| Compound | Space group | System | measured | Functional | Remark | Formation energy [eV/atom] |
|---|---|---|---|---|---|---|
| rhombohedral Li2ReO3 | R-3c | - | - | r2SCAN | - | -1.85 |
| rhombohedral CaIn2P2 | R-3m | - | - | LDA | - | -0.64 |
| Ca2AuSi2 | C2/m | - | - | r2SCAN | - | -0.69 |
| triclinic Ca15Ge8SiO32 | P1 | - | - | r2SCAN | - | -2.77 |
| tetragonal ZnIn2 | I4/mcm | - | - | WC | - | 0.04 |
| monoclinic GeSiSe3 | C2/m | - | - | vdW-DF3-opt2 | - | -0.28 |
| Sc2ReRu | Fm-3m | no spin | - | r2SCAN | - | -0.11 |
| monoclinic AlO(OH) | P21/m | - | Al2O3(H2O) (α-Al2O3·H2O): formation enthalpy -471.8 kcal/mol (298.16 K) | r2SCAN | - | -2.47 |
| tetragonal RuRhGa2 | P4/mmm | - | - | HSE06 | doubtful: it includes the strain energy of another functional's geometry | -0.75 |
| orthorhombic Pr2Pd3Ge5 | Ibam | - | - | r2SCAN | - | -0.78 |
| rhombohedral Mn3TiSe6 | R3 | - | - | r2SCAN | - | -0.90 |
| InGaAlSb3 | P3m1 | - | - | PBEsol | - | -0.08 |
| orthorhombic RhNiCuAl3 | Amm2 | - | - | r2SCAN | - | -0.52 |
| KFe2PdBr8 | Cm | - | - | r2SCAN+U+rVV10 | - | -0.79 |
| rhombohedral Fr4CaP2 | R-3m | - | - | PBEsol | - | -0.20 |
| orthorhombic YCoZn | Pnma | - | - | r2SCAN | - | -0.17 |
| monoclinic C3Si7 | Cm | - | - | PBEsol | - | 0.14 |
| monoclinic Zn2Hg4TeSSe4 | Cm | 1 + 1 superlattice | - | r2SCAN | - | -0.40 |
| tetragonal LaTaN2S | P4mm | - | - | r2SCAN | - | -1.69 |
| beta-SrCN2 | - | - | SrCN2 (phase not stated): formation enthalpy -72.5 kcal/mol (298 K) | HSE06+D3 | - | -0.93 |
| tetragonal Ba2SeTe | P4/mmm | - | - | PET-OMat-S (machine-learned potential) | - | -1.89 |
| Ta2NbN3 | P-6 | - | - | PET-OMat-S (machine-learned potential) | - | -1.14 |
| tetragonal Sc5CSe4 | I4/m | - | - | r2SCAN | - | -1.65 |
| monoclinic AgGaSn | Cm | - | - | r2SCAN | - | 0.11 |